Simulation summary

1. Zr5CuPb3 in P63/mcm: r2SCAN+rVV10 density 9.75 g/cm³, energy above competing phases -45 meV/atom, cohesive energy 5.23 eV/atom, states at Fermi level 0.67 per eV per atom
2. BiInSn in F4̄3m: r2SCAN+rVV10 (remark: elastically unstable) density 7.43 g/cm³
3. Fe₄PdTi in F4̄3m: DFT-r2SCAN (remark: doubtful) density 7.940 g/cm³, mean distance to the nearest neighbour 2.541 Å, lattice constant a 6.811 Å, mean distance from the Ti site to its 16 nearest neighbours 2.854 Å
4. rocksalt AlSb in Fm3̄m: r2SCAN+rVV10 density 5.31 g/cm³, cohesive energy 3.24 eV/atom, states at Fermi level 0.50 per eV per atom [experimental value: AlSb (F-43m): density 4.26 g/cm³ (300 K), cohesive energy 3.6 eV per atom]
5. AuGd₂PdSe₅ in P2₁/m: r2SCAN+rVV10 density 8.60 g/cm³, energy above competing phases 108 meV/atom, cohesive energy 4.58 eV/atom, states at Fermi level 0.26 per eV per atom
6. KNb₁₃O₃₃ in C2/m: DFT-r2SCAN density 4.41 g/cm³
7. CCuNS in P6₃mc: DFT-r2SCAN density 2.98 g/cm³, energy above competing phases 286 meV/atom, cohesive energy 4.68 eV/atom [experimental value: CCuNS (phase not stated): density 2.85 g/cm³ (described as amorphous powder)]
8. Ag₄AlZn₃ in P4/mmm: DFT-r2SCAN density 8.67 g/cm³